When mobile electrons in 4H-SnS2 is calculated with r²SCAN + spin-orbit coupling, the S at carrier concentration 1e+18 cm⁻³ and T = 600 K is -585 μV/K, the S at carrier concentration 1e+19 cm⁻³ and T = 600 K is -388 μV/K, the S at carrier concentration 1e+20 cm⁻³ and T = 600 K is -200 μV/K and the S at carrier concentration 1e+21 cm⁻³ and T = 600 K is -74 μV/K. When hole carriers in Ca3ZnO4 (P4/mmm, No. 123) is calculated with r²SCAN + spin-orbit coupling, the S at carrier concentration 1e+18 cm⁻³ and T = 600 K is 806 μV/K, the S at carrier concentration 1e+19 cm⁻³ and T = 600 K is 608 μV/K, the S at carrier concentration 1e+20 cm⁻³ and T = 600 K is 410 μV/K and the S at carrier concentration 1e+21 cm⁻³ and T = 600 K is 213 μV/K. We ran r²SCAN + spin-orbit coupling on mobile electrons in Sr2Bi2O5 (Pnma, No. 62) and found that its S at carrier concentration 1e+18 cm⁻³ and T = 600 K is -680 μV/K, its S at carrier concentration 1e+19 cm⁻³ and T = 600 K is -482 μV/K, its S at carrier concentration 1e+20 cm⁻³ and T = 600 K is -286 μV/K and its S at carrier concentration 1e+21 cm⁻³ and T = 600 K is -103 μV/K. We ran r²SCAN + spin-orbit coupling on electrons in In3GeO6 (Cmc21) (remark: The undoped crystal's own electrons and holes change the coefficient by 10 μV/K or more up to 10²¹ per cm³ at 300 K, up to 10²¹ at 600 K and up to 10²¹ at 900 K, and the second set's often at heavier doping and lower temperature too. Those values, of which some even have their sign reversed, hang on the overlap, and on giving electrons and holes the same relaxation time. r2SCAN can close a real gap. HSE06 gives these bands no gap) and found that its S at carrier concentration 1e+18 cm⁻³ and T = 600 K is -1 μV/K, its S at carrier concentration 1e+19 cm⁻³ and T = 600 K is -1 μV/K, its S at carrier concentration 1e+20 cm⁻³ and T = 600 K is -1 μV/K and its S at carrier concentration 1e+21 cm⁻³ and T = 600 K is 1 μV/K. We ran r²SCAN + spin-orbit coupling on hole carriers in MgInF5 (C2/c, No. 15) (remark: The holes are so heavy that they may hop rather than move in bands, which the calculation assumes) and found that its S at carrier concentration 1e+18 cm⁻³ and T = 600 K is 845 μV/K, its S at carrier concentration 1e+19 cm⁻³ and T = 600 K is 646 μV/K, its S at carrier concentration 1e+20 cm⁻³ and T = 600 K is 448 μV/K and its S at carrier concentration 1e+21 cm⁻³ and T = 600 K is 252 μV/K. When mobile electrons in alpha-Li7VN4 is calculated with r²SCAN + spin-orbit coupling, the S at carrier concentration 1e+18 cm⁻³ and T = 600 K is -666 μV/K, the S at carrier concentration 1e+19 cm⁻³ and T = 600 K is -468 μV/K, the S at carrier concentration 1e+20 cm⁻³ and T = 600 K is -272 μV/K and the S at carrier concentration 1e+21 cm⁻³ and T = 600 K is -101 μV/K. We ran HSE06 + spin-orbit coupling on mobile electrons in YNbPd2Sn2 (Pmn2_1, No. 31) and found that its S at carrier concentration 1e+18 cm⁻³ and T = 600 K is -460 μV/K, its S at carrier concentration 1e+19 cm⁻³ and T = 600 K is -419 μV/K, its S at carrier concentration 1e+20 cm⁻³ and T = 600 K is -232 μV/K and its S at carrier concentration 1e+21 cm⁻³ and T = 600 K is -83 μV/K. We ran r²SCAN + spin-orbit coupling on hole carriers in Sn5Se7 (C2/m, No. 12) (remark: The undoped crystal's own electrons and holes change the coefficient by 10 μV/K or more up to 10²⁰ per cm³ at 300 K, up to 10²¹ at 600 K and up to 10²¹ at 900 K, and the second set's often at heavier doping and lower temperature too. Those values, of which some even have their sign reversed, hang on the overlap, and on giving electrons and holes the same relaxation time. r2SCAN can close a real gap. HSE06 gives these bands no gap) and found that its S at carrier concentration 1e+18 cm⁻³ and T = 600 K is 0 μV/K, its S at carrier concentration 1e+19 cm⁻³ and T = 600 K is 1 μV/K, its S at carrier concentration 1e+20 cm⁻³ and T = 600 K is 6 μV/K and its S at carrier concentration 1e+21 cm⁻³ and T = 600 K is 25 μV/K. We ran r²SCAN + spin-orbit coupling on mobile electrons in Sr2Pd3P3 (Immm, No. 71) (remark: The undoped crystal's own electrons and holes change the coefficient by 10 μV/K or more up to 10²¹ per cm³ at 300 K, up to 10²¹ at 600 K and up to 10²¹ at 900 K, and the second set's often at heavier doping and lower temperature too. Those values hang on the overlap, and on giving electrons and holes the same relaxation time. r2SCAN can close a real gap) and found that its S at carrier concentration 1e+21 cm⁻³ and T = 600 K is -2 μV/K. We ran HSE06 + spin-orbit coupling on hole carriers in Sr3LaTa3O12 (R3m, No. 160) and found that its S at carrier concentration 1e+18 cm⁻³ and T = 600 K is 774 μV/K, its S at carrier concentration 1e+19 cm⁻³ and T = 600 K is 576 μV/K, its S at carrier concentration 1e+20 cm⁻³ and T = 600 K is 380 μV/K and its S at carrier concentration 1e+21 cm⁻³ and T = 600 K is 197 μV/K. We ran HSE06 + spin-orbit coupling on hole carriers in In4Sn3O12 (P1, No. 1) (remark: The holes are so heavy that they may hop rather than move in bands, which the calculation assumes) and found that its S at carrier concentration 1e+18 cm⁻³ and T = 600 K is 830 μV/K, its S at carrier concentration 1e+19 cm⁻³ and T = 600 K is 632 μV/K, its S at carrier concentration 1e+20 cm⁻³ and T = 600 K is 434 μV/K and its S at carrier concentration 1e+21 cm⁻³ and T = 600 K is 236 μV/K. When mobile electrons in Hf2Pd2AlBi (I-42d, No. 122) is calculated with r²SCAN + spin-orbit coupling (remark: The undoped crystal's own electrons and holes change the coefficient by 10 μV/K or more up to 10¹⁹ per cm³ at 600 K and up to 10²⁰ at 900 K, and the second set's often at heavier doping and lower temperature too. Those values hang on the gap, and on giving electrons and holes the same relaxation time. HSE06 gives these bands a gap of 0.56 eV), the S at carrier concentration 1e+18 cm⁻³ and T = 600 K is -231 μV/K, the S at carrier concentration 1e+19 cm⁻³ and T = 600 K is -379 μV/K, the S at carrier concentration 1e+20 cm⁻³ and T = 600 K is -221 μV/K and the S at carrier concentration 1e+21 cm⁻³ and T = 600 K is -86 μV/K. We ran HSE06 + spin-orbit coupling on mobile electrons in AgCu(BF4)2 (P-3m1, No. 164) and found that its S at carrier concentration 1e+18 cm⁻³ and T = 600 K is -534 μV/K, its S at carrier concentration 1e+19 cm⁻³ and T = 600 K is -337 μV/K, its S at carrier concentration 1e+20 cm⁻³ and T = 600 K is -155 μV/K and its S at carrier concentration 1e+21 cm⁻³ and T = 600 K is -41 μV/K. When mobile electrons in Na2Si2O5 (P2_1/c, No. 14) is calculated with r²SCAN + spin-orbit coupling, the S at carrier concentration 1e+18 cm⁻³ and T = 600 K is -495 μV/K, the S at carrier concentration 1e+19 cm⁻³ and T = 600 K is -300 μV/K and the S at carrier concentration 1e+20 cm⁻³ and T = 600 K is -127 μV/K. We ran r²SCAN + spin-orbit coupling on hole carriers in ScNbS4 (C2/m, No. 12) (remark: The undoped crystal's own electrons and holes change the coefficient by 10 μV/K or more up to 10²⁰ per cm³ at 300 K, up to 10²⁰ at 600 K and up to 10²⁰ at 900 K, and the second set's often at heavier doping and lower temperature too. Those values, of which some even have their sign reversed, hang on the gap, and on giving electrons and holes the same relaxation time. r2SCAN usually makes a gap too narrow. HSE06 gives these bands a gap of 0.32 eV) and found that its S at carrier concentration 1e+18 cm⁻³ and T = 600 K is -22 μV/K, its S at carrier concentration 1e+19 cm⁻³ and T = 600 K is -12 μV/K, its S at carrier concentration 1e+20 cm⁻³ and T = 600 K is 78 μV/K and its S at carrier concentration 1e+21 cm⁻³ and T = 600 K is 91 μV/K. When holes in TeO3 (Pnma) is calculated with HSE06 + spin-orbit coupling, the S at carrier concentration 1e+18 cm⁻³ and T = 600 K is 808 μV/K, the S at carrier concentration 1e+19 cm⁻³ and T = 600 K is 610 μV/K, the S at carrier concentration 1e+20 cm⁻³ and T = 600 K is 412 μV/K and the S at carrier concentration 1e+21 cm⁻³ and T = 600 K is 218 μV/K.